Simulation summary

| crystal | space group | theory | result |
|---|---|---|---|
| Ca3PbO4 | #221 | a calculation of effective masses (r2SCAN on HSE06's structure, without spin-orbit coupling) | direction-averaged hole mass 0.15 m_e; conduction-band density of states effective mass 1.79 m_e; effective electron mass m_n* in the direction of lowest mass 0.78 m_e; m*_e along the heaviest axis 0.78 m_e; CB to CB+1 separation ΔE at the CBM k-point 0.00 eV; DOS effective mass m_d* for holes 0.14 m_e |
| Ba3Pb5S8 | R3m | r2SCAN, averaged at 300 K | direction-averaged hole mass 0.30 m_e |
| IrSBr | #59 | r2SCAN+rVV10, averaged at 300 K | direction-averaged hole mass 0.19 m_e |
| CuGe2N3 | #36 | a calculation of effective masses (r2SCAN on HSE06's structure, without spin-orbit coupling) | direction-averaged hole mass 6.33 m_e; conduction-band density of states effective mass 0.20 m_e; effective electron mass m_n* in the direction of lowest mass 0.15 m_e; m*_e along the heaviest axis 0.26 m_e; CB to CB+1 separation ΔE at the CBM k-point 2.42 eV; DOS effective mass m_d* for holes 10.53 m_e |